r2SCAN gives tetragonal Ni15PtGe4 [P4/mmm] a net magnetic moment μ of 0.21 μB/atom.